Calculations on cubic ZnO2 [Fm-3m] with r2SCAN yield a unit-cell volume (Z = 4) of 116.9 Å³. With r2SCAN, we obtain for cubic CsBe2H5 [P4132] a unit-cell volume (Z = 4) of 400.3 Å³. With PBEsol, we obtain for tetragonal InGa2ScN4 [P-42m] a unit-cell volume of 104.2 Å³ and a number of atoms in the cell of 8. With rev-vdW-DF2, we obtain for tetragonal MoPtNi2 [I4/mmm] a unit-cell volume of 103.8 Å³, a number of atoms in the cell of 8 and a volume per atom of 12.97 Å³. With PET-OMAD-S (machine-learned potential), we obtain for GaAl2P2As [Imm2] a unit-cell volume (12 atoms) of 253.8 Å³. With r2SCAN+SOC, we obtain for rhombohedral CaAg2Ga [R-3m] a unit-cell volume (hexagonal axes, 12 atoms) of 261.6 Å³ and a volume per atom of 21.80 Å³. Calculations on Eu2ON [P4/mmm] with r2SCAN yield a unit-cell volume (4 atoms) of 64.20 Å³. Calculations on cubic InAl [Pm-3m] with SCAN yield a unit-cell volume of 42.29 Å³, a number of atoms in the cell of 2 and a volume per atom of 21.14 Å³. With PBEsol, we obtain for orthorhombic MgLa2Co2 [Immm] a unit-cell volume (10 atoms) of 209.5 Å³. Calculations on rhombohedral GeSi3 [R-3] with RPBE yield a unit-cell volume (hexagonal axes, 24 atoms) of 466.5 Å³ and a volume per atom of 19.44 Å³. With PBEsol, we obtain for monoclinic CoRu5Sn6 [C2/m] a unit-cell volume (24 atoms) of 453.9 Å³. Calculations on trigonal Ni2BeGe2 [P-3m1] with r2SCAN yield a unit-cell volume of 62.10 Å³, a number of formula units Z of 1 and a volume per atom of 12.42 Å³.